CrNdOS$_2$ in C2/m; r2SCAN; phonon entropy S$_{ph}$(50 K): 7.5 J/(mol K); phonon entropy S$_{ph}$(100 K): 30.0 J/(mol K); phonon entropy S$_{ph}$(200 K): 80.5 J/(mol K); phonon entropy S$_{ph}$(298 K): 120.5 J/(mol K); phonon entropy S$_{ph}$(600 K): 201.0 J/(mol K); phonon entropy S$_{ph}$(1000 K): 263.0 J/(mol K)
GeV$_4$Te$_4$S$_4$ in F$\bar{4}$3m; r2SCAN; phonon entropy S$_{ph}$(50 K): 44 J/(mol K); phonon entropy S$_{ph}$(100 K): 139 J/(mol K); phonon entropy S$_{ph}$(200 K): 299 J/(mol K); phonon entropy S$_{ph}$(298 K): 413 J/(mol K); phonon entropy S$_{ph}$(600 K): 629 J/(mol K); phonon entropy S$_{ph}$(1000 K): 793 J/(mol K)
Sc$_5$La$_3$O$_{12}$ in Ia$\bar{3}$d; r2SCAN; phonon entropy S$_{ph}$(50 K): 24 J/(mol K); phonon entropy S$_{ph}$(100 K): 96 J/(mol K); phonon entropy S$_{ph}$(200 K): 266 J/(mol K); phonon entropy S$_{ph}$(298 K): 410 J/(mol K); phonon entropy S$_{ph}$(600 K): 716 J/(mol K); phonon entropy S$_{ph}$(1000 K): 962 J/(mol K)
MnSn2O6 in P42/mnm; r2SCAN+U; phonon entropy S$_{ph}$(50 K): 5.4 J/(mol K); phonon entropy S$_{ph}$(100 K): 28.8 J/(mol K); phonon entropy S$_{ph}$(200 K): 89.1 J/(mol K); phonon entropy S$_{ph}$(298 K): 146.7 J/(mol K); phonon entropy S$_{ph}$(600 K): 277.2 J/(mol K); phonon entropy S$_{ph}$(1000 K): 386.1 J/(mol K)
ordered Zr$_{0.5}$Ti$_{0.5}$S$_3$ in Pm; r2SCAN+rVV10; phonon entropy S$_{ph}$(50 K): 7.2 J/(mol K); phonon entropy S$_{ph}$(100 K): 27.2 J/(mol K); phonon entropy S$_{ph}$(200 K): 70.0 J/(mol K); phonon entropy S$_{ph}$(298 K): 102.8 J/(mol K); phonon entropy S$_{ph}$(600 K): 167.6 J/(mol K); phonon entropy S$_{ph}$(1000 K): 217.6 J/(mol K)
Zn$_2$SrSb$_2$ in P$\bar{3}$m1; r2SCAN+rVV10; phonon entropy S$_{ph}$(50 K): 34.0 J/(mol K); phonon entropy S$_{ph}$(100 K): 89.0 J/(mol K); phonon entropy S$_{ph}$(200 K): 165.0 J/(mol K); phonon entropy S$_{ph}$(298 K): 212.5 J/(mol K); phonon entropy S$_{ph}$(600 K): 298.5 J/(mol K); phonon entropy S$_{ph}$(1000 K): 362.0 J/(mol K)
Zn2PN3 in Cmc21; r2SCAN; phonon entropy S$_{ph}$(50 K): 4.2 J/(mol K); phonon entropy S$_{ph}$(100 K): 21.0 J/(mol K); phonon entropy S$_{ph}$(200 K): 59.4 J/(mol K); phonon entropy S$_{ph}$(298 K): 94.2 J/(mol K); phonon entropy S$_{ph}$(600 K): 175.8 J/(mol K); phonon entropy S$_{ph}$(1000 K): 246.6 J/(mol K)
GdNaCl$_4$ in P$\bar{1}$; r2SCAN+rVV10; phonon entropy S$_{ph}$(50 K): 29.4 J/(mol K); phonon entropy S$_{ph}$(100 K): 82.8 J/(mol K); phonon entropy S$_{ph}$(200 K): 166.2 J/(mol K); phonon entropy S$_{ph}$(298 K): 221.4 J/(mol K); phonon entropy S$_{ph}$(600 K): 322.8 J/(mol K); phonon entropy S$_{ph}$(1000 K): 399.0 J/(mol K)
V$_8$N in P4$_2$/mnm; r2SCAN; phonon entropy S$_{ph}$(50 K): 7.2 J/(mol K); phonon entropy S$_{ph}$(100 K): 43.2 J/(mol K); phonon entropy S$_{ph}$(200 K): 133.2 J/(mol K); phonon entropy S$_{ph}$(298 K): 204.3 J/(mol K); phonon entropy S$_{ph}$(600 K): 348.3 J/(mol K); phonon entropy S$_{ph}$(1000 K): 459.9 J/(mol K)
Ho$_2$BaO$_4$ in Pnma; r2SCAN; phonon entropy S$_{ph}$(50 K): 15.4 J/(mol K); phonon entropy S$_{ph}$(100 K): 51.8 J/(mol K); phonon entropy S$_{ph}$(200 K): 121.8 J/(mol K); phonon entropy S$_{ph}$(298 K): 176.4 J/(mol K); phonon entropy S$_{ph}$(600 K): 288.4 J/(mol K); phonon entropy S$_{ph}$(1000 K): 375.2 J/(mol K)
Sr$_4$SbPO in I4mm; r2SCAN+rVV10; phonon entropy S$_{ph}$(50 K): 39.9 J/(mol K); phonon entropy S$_{ph}$(100 K): 106.4 J/(mol K); phonon entropy S$_{ph}$(200 K): 203.0 J/(mol K); phonon entropy S$_{ph}$(298 K): 266.7 J/(mol K); phonon entropy S$_{ph}$(600 K): 385.0 J/(mol K); phonon entropy S$_{ph}$(1000 K): 473.2 J/(mol K)
gamma-NH$_4$I; r2SCAN+rVV10; phonon entropy S$_{ph}$(50 K): 18.6 J/(mol K); phonon entropy S$_{ph}$(100 K): 43.2 J/(mol K); phonon entropy S$_{ph}$(200 K): 81.0 J/(mol K); phonon entropy S$_{ph}$(298 K): 108.0 J/(mol K); phonon entropy S$_{ph}$(600 K): 162.6 J/(mol K); phonon entropy S$_{ph}$(1000 K): 213.6 J/(mol K); vs experiment: NH4I (cubic, Fm-3m): standard entropy = 117 J/(mol K) (298 K)
LaSb5O12 in R-3m; r2SCAN; phonon entropy S$_{ph}$(50 K): 25 J/(mol K); phonon entropy S$_{ph}$(100 K): 92 J/(mol K); phonon entropy S$_{ph}$(200 K): 236 J/(mol K); phonon entropy S$_{ph}$(298 K): 358 J/(mol K); phonon entropy S$_{ph}$(600 K): 626 J/(mol K); phonon entropy S$_{ph}$(1000 K): 844 J/(mol K)
SnCs$_2$S$_3$ in C2/m; r2SCAN+rVV10; phonon entropy S$_{ph}$(50 K): 59.4 J/(mol K); phonon entropy S$_{ph}$(100 K): 122.4 J/(mol K); phonon entropy S$_{ph}$(200 K): 205.8 J/(mol K); phonon entropy S$_{ph}$(298 K): 261.0 J/(mol K); phonon entropy S$_{ph}$(600 K): 361.8 J/(mol K); phonon entropy S$_{ph}$(1000 K): 438.0 J/(mol K)
Au$_2$SrTe$_2$ in P$\bar{3}$m1; r2SCAN+rVV10; phonon entropy S$_{ph}$(50 K): 61.5 J/(mol K); phonon entropy S$_{ph}$(100 K): 126.0 J/(mol K); phonon entropy S$_{ph}$(200 K): 205.5 J/(mol K); phonon entropy S$_{ph}$(298 K): 254.0 J/(mol K); phonon entropy S$_{ph}$(600 K): 340.5 J/(mol K); phonon entropy S$_{ph}$(1000 K): 404.0 J/(mol K)
hexagonal germanium monoselenide (GeSe); r2SCAN+rVV10; phonon entropy S$_{ph}$(50 K): 10.2 J/(mol K); phonon entropy S$_{ph}$(100 K): 29.2 J/(mol K); phonon entropy S$_{ph}$(200 K): 57.8 J/(mol K); phonon entropy S$_{ph}$(298 K): 76.4 J/(mol K); phonon entropy S$_{ph}$(600 K): 110.6 J/(mol K); phonon entropy S$_{ph}$(1000 K): 135.8 J/(mol K); vs experiment: GeSe (Pnma): standard entropy = 78.241 J/(mol K) (298 K)
CaFe$_2$P$_4$O$_{14}$ in P$\bar{1}$; r2SCAN+U; phonon entropy S$_{ph}$(50 K): 21 J/(mol K); phonon entropy S$_{ph}$(100 K): 82 J/(mol K); phonon entropy S$_{ph}$(200 K): 218 J/(mol K); phonon entropy S$_{ph}$(298 K): 338 J/(mol K); phonon entropy S$_{ph}$(600 K): 615 J/(mol K); phonon entropy S$_{ph}$(1000 K): 857 J/(mol K)
SnCdCu$_2$Se$_2$S$_2$ in Fmm2; r2SCAN; phonon entropy S$_{ph}$(50 K): 46.4 J/(mol K); phonon entropy S$_{ph}$(100 K): 116.8 J/(mol K); phonon entropy S$_{ph}$(200 K): 224.8 J/(mol K); phonon entropy S$_{ph}$(298 K): 296.8 J/(mol K); phonon entropy S$_{ph}$(600 K): 432.0 J/(mol K); phonon entropy S$_{ph}$(1000 K): 532.8 J/(mol K)
Ag$_4$K$_2$S$_3$ in C2/m; r2SCAN; phonon entropy S$_{ph}$(50 K): 76.5 J/(mol K); phonon entropy S$_{ph}$(100 K): 172.8 J/(mol K); phonon entropy S$_{ph}$(200 K): 305.1 J/(mol K); phonon entropy S$_{ph}$(298 K): 389.7 J/(mol K); phonon entropy S$_{ph}$(600 K): 543.6 J/(mol K); phonon entropy S$_{ph}$(1000 K): 657.9 J/(mol K)
CrH$_2$C$_4$PO$_4$ in Cmce; r2SCAN+rVV10; phonon entropy S$_{ph}$(50 K): 29 J/(mol K); phonon entropy S$_{ph}$(100 K): 77 J/(mol K); phonon entropy S$_{ph}$(200 K): 155 J/(mol K); phonon entropy S$_{ph}$(298 K): 221 J/(mol K); phonon entropy S$_{ph}$(600 K): 368 J/(mol K); phonon entropy S$_{ph}$(1000 K): 496 J/(mol K)
Sr$_2$NaIO$_6$ in P2$_1$/c; r2SCAN; phonon entropy S$_{ph}$(50 K): 18 J/(mol K); phonon entropy S$_{ph}$(100 K): 63 J/(mol K); phonon entropy S$_{ph}$(200 K): 150 J/(mol K); phonon entropy S$_{ph}$(298 K): 221 J/(mol K); phonon entropy S$_{ph}$(600 K): 372 J/(mol K); phonon entropy S$_{ph}$(1000 K): 494 J/(mol K)
niobium iron antimonide (NbFeSb) in F$\bar{4}$3m; r2SCAN; phonon entropy S$_{ph}$(50 K): 4.8 J/(mol K); phonon entropy S$_{ph}$(100 K): 22.2 J/(mol K); phonon entropy S$_{ph}$(200 K): 57.9 J/(mol K); phonon entropy S$_{ph}$(298 K): 84.0 J/(mol K); phonon entropy S$_{ph}$(600 K): 134.1 J/(mol K); phonon entropy S$_{ph}$(1000 K): 171.6 J/(mol K)
MoLi$_4$O$_5$ in P$\bar{1}$; r2SCAN; phonon entropy S$_{ph}$(50 K): 5 J/(mol K); phonon entropy S$_{ph}$(100 K): 27 J/(mol K); phonon entropy S$_{ph}$(200 K): 94 J/(mol K); phonon entropy S$_{ph}$(298 K): 159 J/(mol K); phonon entropy S$_{ph}$(600 K): 306 J/(mol K); phonon entropy S$_{ph}$(1000 K): 427 J/(mol K)
Ag$_2$ZnC$_2$O$_6$ in R$\bar{3}$; r2SCAN; phonon entropy S$_{ph}$(50 K): 33 J/(mol K); phonon entropy S$_{ph}$(100 K): 91 J/(mol K); phonon entropy S$_{ph}$(200 K): 186 J/(mol K); phonon entropy S$_{ph}$(298 K): 254 J/(mol K); phonon entropy S$_{ph}$(600 K): 403 J/(mol K); phonon entropy S$_{ph}$(1000 K): 528 J/(mol K)
CrMg$_6$S$_8$ in Fm$\bar{3}$m; r2SCAN; phonon entropy S$_{ph}$(50 K): 24 J/(mol K); phonon entropy S$_{ph}$(100 K): 102 J/(mol K); phonon entropy S$_{ph}$(200 K): 274 J/(mol K); phonon entropy S$_{ph}$(298 K): 404 J/(mol K); phonon entropy S$_{ph}$(600 K): 652 J/(mol K); phonon entropy S$_{ph}$(1000 K): 840 J/(mol K)
AcPb$_2$NaSe$_4$ in I4/mmm; r2SCAN+rVV10; phonon entropy S$_{ph}$(50 K): 76.0 J/(mol K); phonon entropy S$_{ph}$(100 K): 174.4 J/(mol K); phonon entropy S$_{ph}$(200 K): 300.0 J/(mol K); phonon entropy S$_{ph}$(298 K): 377.6 J/(mol K); phonon entropy S$_{ph}$(600 K): 515.2 J/(mol K); phonon entropy S$_{ph}$(1000 K): 616.8 J/(mol K)
VP2O7 in C2/c; r2SCAN+U; phonon entropy S$_{ph}$(50 K): 9 J/(mol K); phonon entropy S$_{ph}$(100 K): 34 J/(mol K); phonon entropy S$_{ph}$(200 K): 94 J/(mol K); phonon entropy S$_{ph}$(298 K): 149 J/(mol K); phonon entropy S$_{ph}$(600 K): 278 J/(mol K); phonon entropy S$_{ph}$(1000 K): 391 J/(mol K)
Sn$_2$ZrO$_6$ in P$\bar{3}$1m; r2SCAN; phonon entropy S$_{ph}$(50 K): 7.2 J/(mol K); phonon entropy S$_{ph}$(100 K): 33.3 J/(mol K); phonon entropy S$_{ph}$(200 K): 98.1 J/(mol K); phonon entropy S$_{ph}$(298 K): 158.4 J/(mol K); phonon entropy S$_{ph}$(600 K): 292.5 J/(mol K); phonon entropy S$_{ph}$(1000 K): 401.4 J/(mol K)
PtCaSi$_3$ in I4mm; r2SCAN; phonon entropy S$_{ph}$(50 K): 11.0 J/(mol K); phonon entropy S$_{ph}$(100 K): 40.5 J/(mol K); phonon entropy S$_{ph}$(200 K): 98.0 J/(mol K); phonon entropy S$_{ph}$(298 K): 140.5 J/(mol K); phonon entropy S$_{ph}$(600 K): 222.5 J/(mol K); phonon entropy S$_{ph}$(1000 K): 285.5 J/(mol K)
RbH$_3$FPO$_4$ in Pna2$_1$; r2SCAN; phonon entropy S$_{ph}$(50 K): 36 J/(mol K); phonon entropy S$_{ph}$(100 K): 82 J/(mol K); phonon entropy S$_{ph}$(200 K): 148 J/(mol K); phonon entropy S$_{ph}$(298 K): 197 J/(mol K); phonon entropy S$_{ph}$(600 K): 311 J/(mol K); phonon entropy S$_{ph}$(1000 K): 415 J/(mol K)
FeCoMg$_{14}$O$_{16}$ in P4/mmm; r2SCAN+U; phonon entropy S$_{ph}$(50 K): 6 J/(mol K); phonon entropy S$_{ph}$(100 K): 51 J/(mol K); phonon entropy S$_{ph}$(200 K): 253 J/(mol K); phonon entropy S$_{ph}$(298 K): 461 J/(mol K); phonon entropy S$_{ph}$(600 K): 938 J/(mol K); phonon entropy S$_{ph}$(1000 K): 1325 J/(mol K)
barium carbonate (BaCO3) in R3m; r2SCAN; phonon entropy S$_{ph}$(50 K): 12.0 J/(mol K); phonon entropy S$_{ph}$(100 K): 38.5 J/(mol K); phonon entropy S$_{ph}$(200 K): 81.5 J/(mol K); phonon entropy S$_{ph}$(298 K): 112.0 J/(mol K); phonon entropy S$_{ph}$(600 K): 177.5 J/(mol K); phonon entropy S$_{ph}$(1000 K): 234.5 J/(mol K); vs experiment: BaCO3 (Pnma): standard entropy = 112.1 J/(mol K) (298 K)